{"compound": "hexagonal Zr4AsN2S", "space_group": "P-6m2", "method": "r2SCAN+D3(BJ)", "unit cell volume (8 atoms) [Å³]": 121.6, "volume per atom [Å³]": 15.20}
{"compound": "Sc3Cu2Si4", "space_group": "C2/m", "method": "r²SCAN", "unit-cell volume (18 atoms) [Å³]": 286.6, "volume per atom [Å³]": 15.92}
{"compound": "tetragonal In2CaSi2", "space_group": "P4mm", "method": "PET-MAD-S 1.6 (machine-learned potential)", "volume of the conventional unit cell (Z = 1) [Å³]": 141.0}
{"compound": "orthorhombic BaP2O4H4", "space_group": "Ccce", "method": "MACE-MPA-0+D3(BJ) (machine-learned potential)", "unit cell volume [Å³]": 602.6, "number of formula units Z": 4, "volume per atom [Å³]": 13.70}
{"compound": "cubic MnAgSi", "space_group": "F-43m", "method": "PBEsol", "volume of the conventional unit cell [Å³]": 207.1, "number of formula units Z": 4}
{"compound": "rhombohedral Sn2Pb3Se2Te3", "space_group": "R3m", "method": "PBEsol", "cell volume V (hexagonal axes) [Å³]": 912.7, "number of formula units Z": 3}
{"compound": "Tl6NI3", "space_group": "Fm-3m", "method": "PET-MAD-S 1.6 (machine-learned potential)", "volume of the conventional unit cell (40 atoms) [Å³]": 1664}
{"compound": "tetragonal PbSi3", "space_group": "P-4m2", "method": "PBEsol", "volume of the unit cell (Z = 1) [Å³]": 96.55}
{"compound": "AlH3", "space_group": "R-3c", "method": "revTPSS", "cell volume V (hexagonal axes) [Å³]": 192.0, "number of formula units Z": 6}
{"compound": "hexagonal Fe2BP3O12", "space_group": "P6_3/m", "method": "revPBE", "unit cell volume [Å³]": 447.1, "number of formula units Z": 2, "volume per atom [Å³]": 12.42}
{"compound": "monoclinic BeSiBiSb", "space_group": "Cc", "method": "r²SCAN", "unit cell volume (Z = 4) [Å³]": 413.7, "volume per atom [Å³]": 25.86}
{"compound": "tetragonal TiZrSb", "space_group": "P4/nmm", "method": "r2SCAN+rVV10", "unit cell volume [Å³]": 122.2, "number of formula units Z": 2}
{"compound": "Mg3CuGa3Ge2", "space_group": "P-62m", "method": "rVV10", "cell volume V (9 atoms) [Å³]": 168.7}
{"compound": "hexagonal AlGaTi4N2", "space_group": "P-6m2", "method": "r²SCAN", "cell volume [Å³]": 103.8, "number of formula units Z": 1}
{"compound": "trigonal In3AlO4F4", "space_group": "P3m1", "method": "PBEsol", "volume of the unit cell (12 atoms) [Å³]": 171.8, "volume per atom [Å³]": 14.32}
{"compound": "orthorhombic Ni5Mn2", "space_group": "Immm", "method": "MACE-MPA-0 (machine-learned potential)", "cell volume (14 atoms) [Å³]": 161.2}
{"compound": "Pt6SiGe3", "space_group": "C2/m", "method": "HISS", "cell volume V [Å³]": 310.1, "number of formula units Z": 2}
{"compound": "orthorhombic CuAgCs2O2", "space_group": "Imm2", "method": "r²SCAN", "unit cell volume (Z = 4) [Å³]": 619.0, "volume per atom [Å³]": 25.79}
{"compound": "tetragonal Ir2Y3Mg", "space_group": "P4/mmm", "method": "r2SCAN+rVV10", "unit cell volume [Å³]": 133.5, "number of atoms in the cell": 6}
{"compound": "Mn7SiO12", "space_group": "P42/nmc", "method": "r2SCAN+U", "unit cell volume (40 atoms) [Å³]": 420.4}
{"compound": "orthorhombic Al3GaSbPAs2", "space_group": "Amm2", "method": "GFN1-xTB (tight binding)", "cell volume V (16 atoms) [Å³]": 367.3}
{"compound": "Cd8TeS3Se4", "space_group": "R3m", "method": "PBEsol", "cell volume V (hexagonal axes, 48 atoms) [Å³]": 1325}
{"compound": "cubic Fe2Hg2OF6", "space_group": "Fd-3m", "method": "PBE+U", "cell volume V [Å³]": 1233, "number of formula units Z": 8}
{"compound": "orthorhombic Zr2PbCaO6", "space_group": "Pmm2", "method": "LDA", "unit cell volume [Å³]": 138.6, "number of formula units Z": 1}